Calculated properties

Ta3Al2C in P4132, Ta 4f core level, reference: tantalum, in space group 229 by r²SCAN → binding energy relative to the Fermi level 22.68 eV, core-level shift 1.08 eV, initial-state term of the binding energy shift ΔEB 0.91 eV, final-state contribution to the core-level shift 0.18 eV
BaIr2O6 in P-31m, Ir 4f core level, reference: iridium, in space group 225 by r²SCAN → binding energy relative to the Fermi level 61.77 eV, core-level shift 0.97 eV, initial-state term of the binding energy shift ΔEB 1.08 eV, final-state contribution to the core-level shift -0.11 eV